formula, space group, functional, result
CoMnNbPt, Pmmm, r²SCAN, occupation n_5d per Pt atom 8.9; occupied Pt 5d band center relative to the Fermi level -4.34 eV
Ga2Ti, I41/amd, r²SCAN, occupation n_3d per Ti atom 3.0; occupied Ti 3d band center relative to the Fermi level -1.89 eV; occupation n_4s per Ga atom 1.0; occupied Ga 4s band center relative to the Fermi level -6.93 eV; occupation n_4p per Ga atom 2.2; occupied Ga 4p band center relative to the Fermi level -4.00 eV
AuLaSSrTe2, Cmcm, r2SCAN+rVV10, "occupation n_5d per La atom 2.0; occupation n_4f per La atom 0.2; lanthanum 4f band centre (filled states only, valence band top at zero) -1.49 eV; occupation n_5d per Au atom 9.7; gold 5d band centre (filled states only, valence band top at zero) -3.98 eV; occupation n_5s per Te atom 1.8"
BiLa6Si2, Immm, r²SCAN, occupation n_5d per La atom 2.2; occupied La 5d band center relative to the Fermi level -1.41 eV; occupation n_4f per La atom 0.1; occupied La 4f band center relative to the Fermi level -1.23 eV; occupation n_3p per Si atom 2.8; occupied Si 3p band center relative to the Fermi level -2.17 eV